{"formula": "Co₄CuFeSe₈", "sg": "I4̄m2", "case": "neutral point defect Fe_{Co}, 28-atom cell, chemical potentials of the pure elements", "xc": "r2SCAN+rVV10", "remark": "not the ground state; doubtful: it includes the strain energy of another functional's geometry", "formation energy [eV]": 0.4}
{"formula": "Y2Cu2Ga", "sg": "C2/m", "case": "neutral Y vacancy, 35-atom cell, from the pure elements", "xc": "PBEsol", "formation energy [eV]": 2.2}
{"formula": "GaIn₂Se₃", "sg": "C2/m", "case": "neutral point defect Vac_{In} (next to 1 In and 3 Se), 36-atom cell, chemical potentials of the pure elements", "xc": "LDA", "remark": "doubtful: it includes the strain energy of another functional's geometry", "formation energy [eV]": 3.1}
{"formula": "GaNSc₂", "sg": "R3̄m", "case": "neutral point defect Vac_{N}, N-rich", "xc": "r2SCAN", "formation energy [eV]": 4.8}
{"formula": "BCoCr", "sg": "Fmmm", "case": "neutral point defect Co_{Cr}, 36-atom cell, chemical potentials of the pure elements", "xc": "MACE-MPA-0 (machine-learned potential)", "formation energy [eV]": -0.2}
{"formula": "ordered InTe₀.₂₅S₀.₇₅", "sg": "Pm", "case": "neutral point defect Vac_{S} (site 2 of 3), 32-atom cell, chemical potentials of the pure elements", "xc": "r2SCAN+SOC", "formation energy [eV]": 2.6}
{"formula": "AsCuNaRb", "sg": "P2₁/m", "case": "neutral point defect Vac_{As}, 32-atom cell, chemical potentials of the pure elements", "xc": "r2SCAN+SOC", "remark": "doubtful: it includes the strain energy of another functional's geometry", "formation energy [eV]": 3.7}
{"formula": "As₄Ga₂In₃P", "sg": "Cm", "case": "neutral point defect Ga_{In} (next to 2 As and 2 P), 30-atom cell, chemical potentials of the pure elements", "xc": "PET-OMat-S (machine-learned potential)", "formation energy [eV]": -0.1}
{"formula": "AuNi₂Sn₂", "sg": "P3m1", "case": "neutral point defect Ni_{Au}, 30-atom cell, chemical potentials of the pure elements", "xc": "SevenNet-l3i5 (machine-learned potential)", "formation energy [eV]": -0.2}
{"formula": "CsF₃Sr", "sg": "P4/mbm", "case": "neutral point defect Vac_{F} (2-fold site), 30-atom cell, chemical potentials of the pure elements", "xc": "SevenNet-l3i5 (machine-learned potential)", "formation energy [eV]": 4.8}
{"formula": "Cd₅PbS₆", "sg": "Pm", "case": "neutral point defect Sᵢ, 24-atom cell, chemical potentials of the pure elements", "xc": "HSE06", "remark": "doubtful: it includes the strain energy of another functional's geometry", "formation energy [eV]": 2.3}
{"formula": "Ba4Mg2RhCu", "sg": "P-6m2", "case": "neutral Rh-on-Mg antisite (next to 3 Rh), 32-atom cell, from the pure elements", "xc": "HSE06", "remark": "doubtful: it includes the strain energy of another functional's geometry", "formation energy [eV]": 0.3}
{"formula": "carlfriesite (CaO₈Te₃)", "case": "neutral point defect Vac_{Te}, Wyckoff position 8f (0.22, 0.09, 0.86), in the Te-rich limit", "xc": "r2SCAN", "formation energy [eV]": 6.6}
{"formula": "Cs2AuBr7", "sg": "I4/mmm", "case": "neutral Br interstitial, 30-atom cell, from the pure elements", "xc": "LDA", "remark": "doubtful: it includes the strain energy of another functional's geometry", "formation energy [eV]": -0.2}
{"formula": "IrO2", "sg": "P42/mnm", "case": "neutral O vacancy, O-rich", "xc": "r2SCAN", "formation energy [eV]": 3.7}
{"formula": "LuPd2Si2", "sg": "I4/mmm", "case": "neutral Pd vacancy, 25-atom cell, from the pure elements", "xc": "HSE06", "remark": "doubtful: it includes the strain energy of another functional's geometry", "formation energy [eV]": 2.2}
{"formula": "BaFe2As2", "sg": "I4/mmm", "case": "neutral Ba vacancy, Ba-rich", "xc": "r2SCAN", "formation energy [eV]": 3.3}
{"formula": "Cl₂PdSe₆", "sg": "P2₁/c", "case": "neutral point defect Vac_{Se} (site 3 of 3), 36-atom cell, chemical potentials of the pure elements", "xc": "rVV10", "formation energy [eV]": 0.7}
{"formula": "AgAu₄Cu₂Sn₅", "sg": "P3m1", "case": "neutral point defect Ag_{Sn} (site 5 of 5), 36-atom cell, chemical potentials of the pure elements", "xc": "r2SCAN+D3(BJ)", "remark": "doubtful", "formation energy [eV]": 0.5}
{"formula": "YPd2Si", "sg": "P63/mmc", "case": "neutral Si vacancy, 32-atom cell, from the pure elements", "xc": "r2SCAN+SOC", "remark": "doubtful: it includes the strain energy of another functional's geometry", "formation energy [eV]": 2.4}
{"formula": "gamma-Ca₂O₄Si", "case": "neutral point defect Vac_{O}, O-rich", "xc": "r2SCAN", "formation energy [eV]": 6.4}
{"formula": "BaGe₂LaRu₂", "sg": "P4mm", "case": "neutral point defect Vac_{Ge} (site 1 of 2), 24-atom cell, chemical potentials of the pure elements", "xc": "PBEsol", "formation energy [eV]": 3.5}
{"formula": "AsGe₂N₃₉Si₁₈Zn₂₀", "sg": "P1", "case": "neutral point defect Vac_{Zn}, Zn-rich", "xc": "r2SCAN", "formation energy [eV]": 1.8}
{"formula": "Ga3AlSe4", "sg": "P63mc", "case": "neutral Ga vacancy (site 2 of 3), 48-atom cell, from the pure elements", "xc": "mBEEF", "remark": "doubtful: it includes the strain energy of another functional's geometry", "formation energy [eV]": 2.8}